Calculated properties

When orthorhombic GaAl3P4 in Pmn2_1, No. 31 is calculated with DFT (r2SCAN), the unit cell volume is 328.0 Å³ and the number of formula units Z is 2. When tetragonal FePdNi2 in P4/mmm, No. 123 is calculated with EAM (force field), the unit cell volume is 49.02 Å³, the number of formula units Z is 1 and the volume per atom is 12.25 Å³. We ran DFT (r2SCAN) on V2C in Pnma and found that its volume of the unit cell is 129.6 Å³, its number of formula units Z is 4 and its volume per atom is 10.80 Å³. When monoclinic TaRuTe2 in P2/c, No. 13 is calculated with DFT (r2SCAN), the unit cell volume is 407.7 Å³ and the number of atoms in the cell is 16. When orthorhombic In2TeCl in Pmmn, No. 59 is calculated with r2SCAN+rVV10, the unit-cell volume (8 atoms) is 240.7 Å³ and the volume per atom is 30.09 Å³. We ran PET-OMAD-S (machine-learned potential) on wurtzite BP in P63mc and found that its volume of the conventional unit cell (4 atoms) is 46.22 Å³. We ran PET-MAD-S 1.6+D3(BJ) (machine-learned potential) on rhombohedral ZrTi3F8 in R3m, No. 160 and found that its conventional cell volume (hexagonal axes) is 441.3 Å³ and its number of formula units Z is 3. We ran DFT-PBEsol on Cd2GeSiN4 in I-4 and found that its volume of the conventional unit cell is 197.1 Å³ and its number of formula units Z is 2. We ran vdW-DF3-opt2 on α-CsCl and found that its volume of the unit cell is 67.68 Å³ and its number of atoms in the cell is 2. When cubic Cs2CuTlF6 in Fm-3m, No. 225 is calculated with MACE-MPA-0 (machine-learned potential), the unit cell volume (40 atoms) is 736.8 Å³. When trigonal In2AlAs3 in P3m1, No. 156 is calculated with DFT (r2SCAN), the unit-cell volume (12 atoms) is 318.5 Å³. When hexagonal SrPdP in P-6m2, No. 187 is calculated with DFT (r2SCAN), the unit cell volume (3 atoms) is 66.14 Å³. We ran MS2 on C15 NbCr2 in Fd-3m, No. 227 and found that its unit cell volume is 328.1 Å³ and its number of formula units Z is 8. When Zr4ZnGaC2 in P-6m2 is calculated with DFT (r2SCAN), the unit-cell volume (8 atoms) is 136.4 Å³ and the volume per atom is 17.04 Å³. When Ra3Ga5 in P63/mmc is calculated with DFT (r2SCAN), the unit cell volume (Z = 2) is 477.4 Å³. When orthorhombic SrIn2Sn6 in Cmmm, No. 65 is calculated with DFT (r2SCAN), the cell volume (Z = 2) is 511.6 Å³. We ran hybrid DFT (HSE06) on ZrAlZn in I4mm and found that its unit cell volume is 105.1 Å³, its number of formula units Z is 2 and its volume per atom is 17.52 Å³. We ran r2SCAN+SOC on tetragonal ordered Y3MgAl0.5In1.5 in I4mm, No. 107 and found that its volume of the conventional unit cell is 628.9 Å³ and its number of atoms in the cell is 24. We ran PET-OMat-S+D3(BJ) (machine-learned potential) on monoclinic YHo2Cs3Se6 in C2/m, No. 12 (remark: not the ground state) and found that its volume of the unit cell is 756.2 Å³ and its number of atoms in the cell is 24. When rhombohedral Pb3Sc4O9 in R-3, No. 148 is calculated with r2SCAN+rVV10, the unit cell volume (hexagonal axes, Z = 3) is 658.4 Å³. When rhombohedral TlBiS2 in R-3m, No. 166 is calculated with BLYP, the unit cell volume (hexagonal axes) is 359.4 Å³ and the number of formula units Z is 3. When tetragonal Rh8Pd4Te5 in I4/m, No. 87 is calculated with DFT (r2SCAN), the unit cell volume (Z = 2) is 573.6 Å³. We ran MACE-MPA-0 (machine-learned potential) on rhombohedral NbAl4 in R-3m, No. 166 and found that its unit cell volume (hexagonal axes, Z = 3) is 254.5 Å³. When orthorhombic Zr6FeCd5 in Immm, No. 71 is calculated with hybrid DFT (HSE06), the volume of the conventional unit cell (Z = 2) is 494.4 Å³. When rhombohedral ordered PbZr0.5Ti0.5O3 in R3m, No. 160 is calculated with MACE-MPA-0+D3(BJ) (machine-learned potential), the conventional cell volume (hexagonal axes) is 411.5 Å³ and the number of atoms in the cell is 30. When tetragonal Al4N2PAs in I-42m, No. 121 is calculated with DFT (r2SCAN), the cell volume V (Z = 2) is 243.3 Å³. When tetragonal BaAu2InSn in I-4m2, No. 119 is calculated with SCAN+rVV10, the unit cell volume (10 atoms) is 252.8 Å³. When KNaI2 in R-3m is calculated with DFT (LDA), the conventional cell volume (hexagonal axes, 12 atoms) is 419.4 Å³ and the volume per atom is 34.95 Å³. We ran hybrid DFT (HSE06) on L12 NbRh3 and found that its unit cell volume (4 atoms) is 56.88 Å³. We ran DFT (r2SCAN) on MgTaO in P-3m1 and found that its unit cell volume is 78.66 Å³, its number of formula units Z is 2 and its volume per atom is 13.11 Å³. We ran hybrid DFT (HSE06) on full-Heusler LiRh2Si and found that its volume of the unit cell (16 atoms) is 187.0 Å³. We ran DFT-PBEsol on rhombohedral LiLaO2 in R-3m, No. 166 and found that its conventional cell volume (hexagonal axes, 12 atoms) is 168.2 Å³.